Calculated properties

HfTaC (#160) was studied in PET-OMAD-S (machine-learned potential), where its min. optical phonon freq. at Γ (imag. as negative) equals 132.8 cm⁻¹.